Calculated properties

Within r2SCAN+SOC, Rh2Sn (Pnma) is found to have a spin-only magnetisation of 0.08 T. YCu3Ru4O12 (Im-3) was studied in r2SCAN, where its modulus of elasticity in shear equals 88 GPa and its elastic modulus (E) equals 235 GPa. Within SevenNet-l3i5 (machine-learned potential), Hg4SSeTe2 (P3m1) is found to have a min. optical phonon freq. at Γ (imag. as negative) of 16.93 cm⁻¹. The point defect Lu_Sn in gray tin (tin) (12.5% Lu doping) was studied in r2SCAN-L, where its mean density of states in a window of roughly ±0.4 eV centred on EF equals 0.669 states/eV per atom. Within r2SCAN+U and HSE06, FeB2O4 (P-1) is found to have a high-frequency dielectric constant ε∞ of 3.36, an ε_ionic of 5.70, an optical refractive index of 1.83, a double refraction of 0.050, a normal-incidence reflectance below the band gap of 0.086 and an electronic polarizability of 5.96 Å³ per formula unit. Within r2SCAN, Rh3AuZn4 (Pmmm) is found to have a density of states at the Fermi level of 0.29 per eV per atom. Within r2SCAN+rVV10, the 121Sb Mössbauer parameters of Y4CBiSb (Cmcm) is found to have a Sb IS vs. InSb of 1.76 mm/s, a Mössbauer quadrupole coupling of antimony of 3.26 mm/s, a principal EFG component Vzz at the Sb site of -7.44 ×10²¹ V/m² and a (Vxx − Vyy)/Vzz at the Sb site of 0.03. (H3O)2TiF6 (100) (P41212) was studied in r2SCAN+rVV10, where its surface energy per unit area equals 0.21 J/m². Within PBEsol, YbFCl (P4/nmm) (remark: doubtful: two programs disagree under PBEsol) is found to have an electron band mass of 0.48 m₀. Within r2SCAN+rVV10, Bi4As3 (R-3m) is found to have a bismuth 6s density of states at the Fermi energy per eV per bismuth atom of 0.026, a bismuth 6p density of states at the Fermi energy per eV per bismuth atom of 0.59, an arsenic 4s density of states at the Fermi energy per eV per arsenic atom of 0.077 and an arsenic 4p density of states at the Fermi energy per eV per arsenic atom of 0.19. Within DD-RSH-CAM, Ca2BiPO6 (Cmc21) is found to have a calculated Eg (direct) of 6.070 eV. Na2Cu2ZrSe4 (C2/m) was studied in r2SCAN, where its real part ε1 of the complex permittivity for 633 nm light equals 6.3 and its imaginary permittivity ε″ at 633 nm equals 11.